r2SCAN meta-GGA gives La2PtCuSn4 (space group Amm2) a principal component of the electric field gradient at the copper site of 0.85 ×10²¹ V/m², a magnitude of the Cu quadrupole coupling constant of 4.54 MHz and a highest zero-field quadrupole resonance frequency of the Cu nuclei of 2.27 MHz.

r2SCAN meta-GGA predicts that YZr₂Pt₉ (space group P4/mmm, #123) has a principal component of the electric field gradient at the yttrium site of 1.03 ×10²¹ V/m², an Y-site field-gradient asymmetry parameter of 0.00, a principal component of the electric field gradient at the zirconium site of -0.57 ×10²¹ V/m², a Zr-site field-gradient asymmetry parameter of 0.00, a magnitude of the Zr quadrupole coupling constant of 2.44 MHz and a highest zero-field quadrupole resonance frequency of the Zr nuclei of 0.732 MHz.

r2SCAN meta-GGA predicts that ScCoNi₂Ga₄ (space group R3̄m, #166) has a principal component of the electric field gradient at the scandium site of 0.43 ×10²¹ V/m², a Sc-site field-gradient asymmetry parameter of 0.00, a magnitude of the Sc quadrupole coupling constant of 2.31 MHz, a highest zero-field quadrupole resonance frequency of the Sc nuclei of 0.495 MHz, a principal component of the electric field gradient at the cobalt site of 0.04 ×10²¹ V/m² and a principal component of the electric field gradient at the nickel site of 0.57 ×10²¹ V/m².

r²SCAN+U gives Na₃Y₂CrO₆ (space group C2/m, #12) a principal component of the electric field gradient at the yttrium site of 8.79 ×10²¹ V/m², an Y-site field-gradient asymmetry parameter of 0.07, a principal component of the electric field gradient at the chromium site of -0.44 ×10²¹ V/m², a Cr-site field-gradient asymmetry parameter of 0.09, a magnitude of the Cr quadrupole coupling constant of 1.61 MHz and a highest zero-field quadrupole resonance frequency of the Cr nuclei of 0.806 MHz.

r2SCAN meta-GGA gives BaPt3As (space group Cmcm) a principal component of the electric field gradient at the barium site of 1.39 ×10²¹ V/m², a Ba-site field-gradient asymmetry parameter of 0.83, a magnitude of the Ba quadrupole coupling constant of 7.93 MHz, a highest zero-field quadrupole resonance frequency of the Ba nuclei of 4.39 MHz, a principal component of the electric field gradient at the arsenic site of -6.46 ×10²¹ V/m² and an As-site field-gradient asymmetry parameter of 0.81.

r²SCAN+U gives Fe(SO4)F (space group C2/c) a principal component of the electric field gradient at the iron site of 2.16 ×10²¹ V/m², a Fe-site field-gradient asymmetry parameter of 0.45, a principal component of the electric field gradient at the sulfur site of -1.08 ×10²¹ V/m², a S-site field-gradient asymmetry parameter of 0.86, a magnitude of the S quadrupole coupling constant of 1.80 MHz and a highest zero-field quadrupole resonance frequency of the S nuclei of 1.01 MHz.

r2SCAN meta-GGA predicts that Zr₄AlC₂Se (space group P6̄m2, #187) has a principal component of the electric field gradient at the selenium site of 8.52 ×10²¹ V/m² and a Se-site field-gradient asymmetry parameter of 0.00.

r²SCAN+U predicts that Fe₂VO₃(PO₄) (space group Cm, #8) has a principal component of the electric field gradient at the phosphorus site of 2.91 ×10²¹ V/m² and a P-site field-gradient asymmetry parameter of 0.01.

r2SCAN meta-GGA predicts that ScPd₂Zn₂ (space group C2/m, #12) has a principal component of the electric field gradient at the scandium site of 4.76 ×10²¹ V/m², a Sc-site field-gradient asymmetry parameter of 0.15, a magnitude of the Sc quadrupole coupling constant of 25.3 MHz, a highest zero-field quadrupole resonance frequency of the Sc nuclei of 5.41 MHz, a principal component of the electric field gradient at the palladium site of -5.51 ×10²¹ V/m² and a Pd-site field-gradient asymmetry parameter of 0.18.

r²SCAN+U gives CsCe₂Br₇ (space group Pnma, #62) a principal component of the electric field gradient at the cesium site of 3.34 ×10²¹ V/m², a Cs-site field-gradient asymmetry parameter of 0.11, a magnitude of the Cs quadrupole coupling constant of 0.277 MHz and a highest zero-field quadrupole resonance frequency of the Cs nuclei of 0.059 MHz.

r2SCAN meta-GGA predicts that Y₂Cu₄AgGa₃ (space group P4̄m2, #115) has a principal component of the electric field gradient at the yttrium site of 3.04 ×10²¹ V/m², an Y-site field-gradient asymmetry parameter of 0.30, a principal component of the electric field gradient at the silver site of -1.91 ×10²¹ V/m² and an Ag-site field-gradient asymmetry parameter of 0.00.

r2SCAN meta-GGA gives Rb2SrThO4 (space group P2/m) a principal component of the electric field gradient at the strontium site of 9.58 ×10²¹ V/m², a Sr-site field-gradient asymmetry parameter of 0.29, a magnitude of the Sr quadrupole coupling constant of 70.6 MHz, a highest zero-field quadrupole resonance frequency of the Sr nuclei of 11.7 MHz, a principal component of the electric field gradient at the thorium site of 52.9 ×10²¹ V/m² and a Th-site field-gradient asymmetry parameter of 0.12.

r²SCAN+rVV10 predicts that K2S (space group P63/mmc) has a principal component of the electric field gradient at the sulfur site of 0.28 ×10²¹ V/m², a S-site field-gradient asymmetry parameter of 0.00, a magnitude of the S quadrupole coupling constant of 0.462 MHz and a highest zero-field quadrupole resonance frequency of the S nuclei of 0.231 MHz.

r2SCAN meta-GGA predicts that FeIr2 (space group C2/m) has a principal component of the electric field gradient at the iron site of -0.92 ×10²¹ V/m².

r2SCAN meta-GGA predicts that Nb₂Fe₃Ga (space group P6₃/mmc, #194) has a principal component of the electric field gradient at the gallium site of -3.78 ×10²¹ V/m², a Ga-site field-gradient asymmetry parameter of 0.00, a magnitude of the Ga quadrupole coupling constant of 15.6 MHz and a highest zero-field quadrupole resonance frequency of the Ga nuclei of 7.82 MHz.

r2SCAN meta-GGA gives CaAg2Au9 (space group R-3m) a principal component of the electric field gradient at the calcium site of 2.38 ×10²¹ V/m², a Ca-site field-gradient asymmetry parameter of 0.00, a magnitude of the Ca quadrupole coupling constant of 2.35 MHz, a highest zero-field quadrupole resonance frequency of the Ca nuclei of 0.503 MHz, a principal component of the electric field gradient at the silver site of -1.17 ×10²¹ V/m² and an Ag-site field-gradient asymmetry parameter of 0.00.

r2SCAN meta-GGA gives BaPt2In5 (space group Immm) a principal component of the electric field gradient at the barium site of 10.5 ×10²¹ V/m², a Ba-site field-gradient asymmetry parameter of 0.31, a magnitude of the Ba quadrupole coupling constant of 60.0 MHz and a highest zero-field quadrupole resonance frequency of the Ba nuclei of 30.5 MHz.

r²SCAN+rVV10 predicts that BaZrAs (space group P4/nmm, #129) has a principal component of the electric field gradient at the barium site of -4.99 ×10²¹ V/m², a Ba-site field-gradient asymmetry parameter of 0.02, a magnitude of the Ba quadrupole coupling constant of 28.5 MHz, a highest zero-field quadrupole resonance frequency of the Ba nuclei of 14.2 MHz and a principal component of the electric field gradient at the zirconium site of 1.89 ×10²¹ V/m².

r2SCAN meta-GGA gives RhCu₄Zn₅ (space group P4/mmm, #123) a principal component of the electric field gradient at the rhodium site of 2.23 ×10²¹ V/m² and a Rh-site field-gradient asymmetry parameter of 0.00.

r²SCAN+U gives quadruple perovskite PrCu₃Mn₄O₁₂ a principal component of the electric field gradient at the praseodymium site of 0.00 ×10²¹ V/m², a principal component of the electric field gradient at the copper site of -10.2 ×10²¹ V/m², a Cu-site field-gradient asymmetry parameter of 0.17, a magnitude of the Cu quadrupole coupling constant of 54.3 MHz, a highest zero-field quadrupole resonance frequency of the Cu nuclei of 27.3 MHz and a principal component of the electric field gradient at the manganese site of -0.87 ×10²¹ V/m².

r2SCAN meta-GGA predicts that Ca₃Cu₂Ag₄ (space group C2/m, #12) has a principal component of the electric field gradient at the copper site of 3.76 ×10²¹ V/m², a Cu-site field-gradient asymmetry parameter of 0.19, a magnitude of the Cu quadrupole coupling constant of 20.0 MHz and a highest zero-field quadrupole resonance frequency of the Cu nuclei of 10.1 MHz.

r2SCAN meta-GGA predicts that HfZr₅Ga₃ (space group P6₃/mcm, #193) has a principal component of the electric field gradient at the hafnium site of 3.17 ×10²¹ V/m², a Hf-site field-gradient asymmetry parameter of 0.00, a magnitude of the Hf quadrupole coupling constant of 259 MHz, a highest zero-field quadrupole resonance frequency of the Hf nuclei of 55.4 MHz, a principal component of the electric field gradient at the gallium site of 1.59 ×10²¹ V/m² and a Ga-site field-gradient asymmetry parameter of 0.77.

r2SCAN meta-GGA predicts that Rb₂Ti₆O₁₃ (rubidium hexatitanate) (space group C2/m, #12) has a principal component of the electric field gradient at the rubidium site of 5.72 ×10²¹ V/m², a Rb-site field-gradient asymmetry parameter of 0.12, a magnitude of the Rb quadrupole coupling constant of 18.5 MHz and a highest zero-field quadrupole resonance frequency of the Rb nuclei of 9.26 MHz.

r2SCAN meta-GGA predicts that YMgTl (space group P6̄2m, #189) has a principal component of the electric field gradient at the yttrium site of 5.61 ×10²¹ V/m², an Y-site field-gradient asymmetry parameter of 0.84, a principal component of the electric field gradient at the magnesium site of -0.25 ×10²¹ V/m², a Mg-site field-gradient asymmetry parameter of 0.94, a magnitude of the Mg quadrupole coupling constant of 1.20 MHz and a highest zero-field quadrupole resonance frequency of the Mg nuclei of 0.320 MHz.